- Sn2HfSiO8 (space group C2/m, no. 12): AM05 unit cell volume (Z = 2) 265.5 Å³
- FeCo2Sn3 (space group Pmma): r2SCAN meta-GGA unit cell volume 210.2 Å³, number of atoms in the cell 12
- ZnAl2SiN4 (space group Pm, no. 6): DFT (PBEsol) unit cell volume 83.39 Å³, number of atoms in the cell 8
- ThTaO4Cl (space group C2/m, no. 12): r2SCAN meta-GGA unit cell volume (28 atoms) 532.6 Å³, volume per atom 19.02 Å³